When AlGaInP3 [Cmc2_1] is calculated with LDA, the volume of the conventional unit cell is 514.0 Å³, the number of formula units Z is 4 and the volume per atom is 21.42 Å³.

We ran r2SCAN+rVV10 on CuCa2 [Pnma] and found that its conventional cell volume (12 atoms) is 361.2 Å³ and its volume per atom is 30.10 Å³.

We ran GGA-PBE on PbCsBrCl2 perovskite [P4/mmm] and found that its volume of the unit cell (5 atoms) is 197.3 Å³.

We ran GFN1-xTB (tight binding) on Nb2S3Se [P3m1] and found that its cell volume is 98.93 Å³ and its number of atoms in the cell is 6.

When tetragonal AIS is calculated with LDA, the cell volume (16 atoms) is 368.4 Å³.

When Nb2MgN4 [P3] is calculated with r²SCAN, the unit cell volume (70 atoms) is 969.5 Å³.

When CdPt6Zr [P4/mmm] is calculated with r²SCAN, the volume of the unit cell (Z = 1) is 129.1 Å³.

When ZrTiO4 (zirconium titanate) [Pmn2_1] is calculated with MACE-MPA-0 (machine-learned potential), the conventional cell volume (12 atoms) is 234.6 Å³ and the volume per atom is 19.55 Å³.